DFT results

We ran optB88-vdW on CoAg (P3m1) (on the lattice of CoCu) and found that its net magnetic moment is 0.73 μB per atom.

We ran DFT-PBEsol on hexagonal YNi2Pb (P6_3/mmc, hexagonal) and found that its density of states within about 0.2 eV of the Fermi level is 0.641 states/eV per atom.

When tetragonal In4N2AsSb (P-4m2, tetragonal) (uniaxial strain ∥ [100]: +1.5%) is calculated with DFT (r2SCAN), the density of states within about 0.2 eV of the Fermi level is 0.225 states/eV per atom, the energy relative to the unstrained cell is 0.625 meV/atom and the uniaxial stress, positive in tension is 0.743 GPa.

We ran DFT (r2SCAN) on rhombohedral CsK3BeBi2 (R3m, rhombohedral) (remark: doubtful) and found that its hole mass (harmonic mean over directions) is 1.881 m_e.